First-principles data

compound & space group & theory & calculated energy band gap [eV] \\
\hline
orthorhombic Mn2VS3 & No. 63 & r2SCAN+rVV10 & 0.82 \\